Computed values

ZrSi2O6 in C2/c, partner: Zn(0001), face: (1 1 0) by DFT (r2SCAN) → work of adhesion to Zn(0001) by r2SCAN 0.30 J/m², wetting ratio with Zn(0001) by r2SCAN 0.38, energy of the interface with Zn(0001) by r2SCAN 1.05 J/m²